DFT results

At the r2SCAN meta-GGA level, Sc5Zr3N8 (R-3m) shows a shear modulus of 173 GPa, a tensile modulus of 416 GPa, a Poisson's ratio ν of 0.20, a density ρ of 5.45 g/cm^3, an incompressibility K of 231 GPa and a universal anisotropic index of 0.00.
At the r2SCAN meta-GGA level, monoclinic AgGa2Te3I (Cm) shows a shear modulus of 13 GPa and a tensile modulus of 33 GPa.
At the r²SCAN+rVV10 level, orthorhombic La3Ni6Zn5 (Immm) shows a shear modulus of 27 GPa and a tensile modulus of 75 GPa.
According to r²SCAN+U, monoclinic Sr4LaMn5O13 (Pm) has a shear modulus of 80.7 GPa, a tensile modulus of 202 GPa, a Poisson's ratio ν of 0.25, a density ρ of 5.60 g/cm^3, an incompressibility K of 132 GPa and a universal anisotropic index of 0.14.
At the r²SCAN+U level, orthorhombic NiPtO4 (Cmmm) shows a shear modulus of 73.8 GPa, a tensile modulus of 195 GPa, a Poisson's ratio ν of 0.32, a density ρ of 8.42 g/cm^3, an incompressibility K of 172 GPa and a universal anisotropic index of 4.0.
At the r2SCAN meta-GGA level, MgPtGa5 (P4/mmm) shows a shear modulus of 13.3 GPa, a tensile modulus of 38.0 GPa, a Poisson's ratio ν of 0.42, a density ρ of 7.66 g/cm^3, an incompressibility K of 83.3 GPa and a universal anisotropic index of 2.3.
According to r2SCAN meta-GGA, cubic Ag3(SO4)F (P-43m) has a shear modulus of 7.3 GPa, a tensile modulus of 21.3 GPa, a Poisson's ratio ν of 0.45, a density ρ of 5.85 g/cm^3, an incompressibility K of 73.9 GPa and a universal anisotropic index of 0.35.
According to r²SCAN+rVV10, hexagonal ZnIn (P63/mmc) has a shear modulus of 22 GPa and a tensile modulus of 58 GPa.
According to r2SCAN meta-GGA, Nb6InSi (Pm-3) has a shear modulus of 57.8 GPa, a tensile modulus of 156 GPa, a Poisson's ratio ν of 0.35, a density ρ of 8.24 g/cm^3, an incompressibility K of 173 GPa and a universal anisotropic index of 0.53.
At the r²SCAN+U level, monoclinic Ag3CoF6 (P21/c) shows a shear modulus of 8.9 GPa, a tensile modulus of 25.5 GPa, a Poisson's ratio ν of 0.43, a density ρ of 6.03 g/cm^3, an incompressibility K of 54.3 GPa and a universal anisotropic index of 2.7.
At the r²SCAN+rVV10 level, C11H11NOS2 (P-1) shows a shear modulus of 5.7 GPa, a tensile modulus of 14.9 GPa, a Poisson's ratio ν of 0.30, a density ρ of 1.51 g/cm^3, an incompressibility K of 11.6 GPa and a universal anisotropic index of 2.2.
According to r2SCAN meta-GGA, Cu2NiSi (P4/nmm) has a shear modulus of 38 GPa and a tensile modulus of 108 GPa.
According to r2SCAN meta-GGA, Yb-124 (Ba2YbCu4O8) has a shear modulus of 49.7 GPa, a tensile modulus of 131 GPa, a Poisson's ratio ν of 0.31, a density ρ of 6.90 g/cm^3, an incompressibility K of 109 GPa and a universal anisotropic index of 2.1.
At the r2SCAN meta-GGA level, tetragonal Ti5RuRh4 (P4/mmm) shows a shear modulus of 40.8 GPa, a tensile modulus of 115 GPa, a Poisson's ratio ν of 0.41, a density ρ of 8.51 g/cm^3, an incompressibility K of 210 GPa and a universal anisotropic index of 4.5.
At the r²SCAN+rVV10 level, triclinic C16H20CoN14S2 (P-1) shows a shear modulus of 6.6 GPa, a tensile modulus of 17.5 GPa, a Poisson's ratio ν of 0.33, a density ρ of 1.64 g/cm^3, an incompressibility K of 15.9 GPa and a universal anisotropic index of 3.6.
According to r²SCAN+rVV10, tetragonal Ag2AuSiTe4 (I-42m) has a shear modulus of 11.3 GPa, a tensile modulus of 31.8 GPa, a Poisson's ratio ν of 0.40, a density ρ of 6.67 g/cm^3, an incompressibility K of 54.2 GPa and a universal anisotropic index of 1.4.